Calculations on cubic CsRbTe [#216] with PET-OMAD-S (machine-learned potential) yield a conventional cell volume of 641.1 Å³ and a number of formula units Z of 4.

With GFN1-xTB (tight binding), we obtain for orthorhombic SbAl4PAs4 [#44] a unit cell volume (20 atoms) of 459.0 Å³.

Calculations on triclinic Zn2PbSiSbP3 [#1] with DFT (PBEsol) yield a unit cell volume of 183.1 Å³, a number of atoms in the cell of 8 and a volume per atom of 22.89 Å³.

Calculations on monoclinic Y6C3SeS2 [#12] with r2SCAN meta-GGA yield a volume of the conventional unit cell of 466.5 Å³ and a number of atoms in the cell of 24.